First-principles data

## trigonal SiC3 in P31m, #157
DFT (r2SCAN) results
density: 3.320 g/cm³
mean distance to the nearest neighbour: 1.654 Å
lattice constant a: 4.866 Å
lattice constant c: 4.693 Å
mean distance from Si to its 4 nearest neighbours: 1.873 Å
mean distance from C to its 4 nearest neighbours: 1.695 Å